tetragonal Ta<sub>2</sub>Pt<sub>9</sub>Ag (P4/mmm) was studied in r²SCAN, where its mean Bader charge on tantalum atoms equals 1.87 e, its mean Bader charge on platinum atoms equals -0.45 e and its mean Bader charge on silver atoms equals 0.26 e.
monoclinic K<sub>2</sub>CuVSe<sub>2</sub>S<sub>2</sub> (C2/c) (temperature: 300) was studied in r²SCAN, where its lattice thermal conductivity along [001] at 300 K obtained by solving the BTE with r2SCAN force constants equals 0.51 W m⁻¹ K⁻¹.
Within Boltzmann equation in PET-MAD, on a structure that the potential relaxed and DFT didn't, hexagonal Ga<sub>2</sub>AlN<sub>3</sub> (P6<sub>3</sub>mc) (temperature: 300) is found to have an off-diagonal fraction κ<sub>OD</sub>/κ<sub>L</sub> at 300 K (phonon Boltzmann transport, MLFF) of 0.06 %, a 4-phonon scattering normalised by total scattering for heat-transporting modes at 300 K (phonon Boltzmann equation, MLFF) of 3.1 %, a mean free path above which phonons carry half of the heat at 300 K (Boltzmann transport, machine-learned potential) of 395.7 nm, an a-axis lattice thermal conductivity at 300 K (BTE, machine-learned potential) of 167.01 W m⁻¹ K⁻¹, a κ<sub>lat</sub> along the b axis at 300 K from the phonon Boltzmann equation with a machine-learned potential of 167.01 W m⁻¹ K⁻¹ and a lattice contribution to the c-axis thermal conductivity at 300 K from Boltzmann transport theory with a machine learning potential (MLP) of 105.33 W m⁻¹ K⁻¹.
vacancy-ordered double perovskite Cs2TeBr6 (Fm-3m) was studied in r²SCAN+rVV10 shifted to the HSE06 gap, where its α<sub>direct</sub> at λ = 589 nm equals 0.00 per μm and its η<sub>max</sub> of an ideal 0.5 μm thick solar cell (direct transitions only) equals 6.1 %.